Simulation summary

1. In$_6$Ba (I4/mmm), slab: large: r²SCAN (remark: −0.69 eV and −0.79 eV on other faces) adsorption energy of O by r2SCAN 0.19 eV